First-principles data

PtHg (P4/mmm) by r²SCAN → conventional cell volume (Z = 1) 35.22 Å³, volume per atom 17.61 Å³
YbMn2Sb2 (P-3m1) by AM05+U → volume of the conventional unit cell (Z = 1) 119.4 Å³
cubic perovskite SrRuO3 by GGA-PBEsol (remark: not the ground state) → unit-cell volume (Z = 1) 59.90 Å³
Ta2C (P-3m1) by GGA-PBEsol → volume of the conventional unit cell 164.0 Å³, number of atoms in the cell 12
SnMoN (P-1) by r2SCAN+rVV10 → volume of the unit cell (72 atoms) 1399 Å³
Li4Ni(PO4)2 (P21/c) by r2SCAN+U → volume of the unit cell 641.4 Å³, number of atoms in the cell 60
LuScCS (R3m) by r²SCAN → cell volume (hexagonal axes, 12 atoms) 195.4 Å³, volume per atom 16.28 Å³
LuNiO3 (Imma) by r²SCAN → conventional cell volume 205.2 Å³, number of formula units Z 4
ordered In0.6Al0.4As (R3m) by r²SCAN → volume of the unit cell (hexagonal axes) 783.9 Å³, number of atoms in the cell 30
GeSi3O8 (Cmmm) by GGA-PBE → unit cell volume 202.8 Å³, number of formula units Z 2, volume per atom 8.448 Å³
Cu3IrCd8 (Pm-3m) by optB88-vdW → unit cell volume (Z = 1) 243.7 Å³, volume per atom 20.31 Å³
BiGeSbTe4 (I-4m2) by GGA-PBE → unit-cell volume (14 atoms) 477.2 Å³
InAlO3 (R3) by MACE-MPA-0+D3(BJ) (machine-learned potential) → conventional cell volume (hexagonal axes, Z = 6) 327.5 Å³
SiBr4 (I-42m) by r2SCAN+D3(BJ) → unit cell volume 339.3 Å³, number of atoms in the cell 10
Cs2PbCl2At2 (I4/mmm) by rSCAN → volume of the unit cell (14 atoms) 636.2 Å³
CsYIn2Br5Cl (P1) by HISS → unit cell volume 411.4 Å³, number of atoms in the cell 10
Ag6BiO8(CO3) (R3m) by r2SCAN+rVV10 → volume of the unit cell (hexagonal axes) 740.4 Å³, number of atoms in the cell 57
Sc2Ti2BiSb (I4mm) by r²SCAN → conventional cell volume 263.4 Å³, number of atoms in the cell 12
ZrH4 (Cmcm) by DFT-LDA → cell volume (Z = 4) 183.7 Å³
Fe3CoIr3In (Pmmm) by GGA-PBEsol → volume of the conventional unit cell (8 atoms) 108.2 Å³
LaZrN2 (R-3m) by r2SCAN+rVV10 → unit cell volume (hexagonal axes) 174.1 Å³, number of formula units Z 3
chalcopyrite AgAlSe2 by r2SCAN+rVV10 → unit cell volume (16 atoms) 388.3 Å³
CaHf(H2PO2)6 (R-3) by r²SCAN → conventional cell volume (hexagonal axes) 1197 Å³, number of atoms in the cell 96, volume per atom 12.47 Å³
TcNiIr (Cmcm) by r²SCAN → unit cell volume (12 atoms) 156.4 Å³
LiMnFeF6 (P2_1) by r2SCAN+U → conventional cell volume (Z = 2) 214.9 Å³
LuY2O4Cl (P4/mmm) by PET-OMAD-S (machine-learned potential) → cell volume 130.0 Å³, number of formula units Z 1, volume per atom 16.25 Å³
In2O3 (C2/m) by GGA-PBE → cell volume 275.6 Å³, number of atoms in the cell 20
perovskite SrVO3 by GGA-PBEsol → cell volume 55.30 Å³, number of formula units Z 1
half-Heusler TaRhSn by r²SCAN → unit-cell volume (12 atoms) 233.2 Å³
BiCl3 (Pmmn) by MACE-MPA-0+D3(BJ) (machine-learned potential) → unit cell volume (Z = 2) 225.4 Å³
Li2CdSiTe2Se2 (C2) by r2SCAN0 → unit-cell volume 427.1 Å³, number of formula units Z 2
InGa3Al2N6 (P3m1) by MACE-MPA-0 (machine-learned potential) → cell volume V 143.8 Å³, number of formula units Z 1